First-principles data

| Crystal | Space group | Functional | Remark | Result |
|---|---|---|---|---|
| cubic ScNiAuIn | No. 216 | r²SCAN | - | DOS(E<sub>F</sub>) 0.55 per eV per atom |
| a-Al<sub>0.38</sub>La<sub>0.32</sub>Hf<sub>0.3</sub>O<sub>1.65</sub> | - | r2SCAN+rVV10 | a learned potential made the glass | average Born dynamical charge of aluminum 2.80 e; average Born dynamical charge of hafnium 4.65 e; average Born dynamical charge of lanthanum 4.11 e; average Born dynamical charge of oxygen -2.28 e |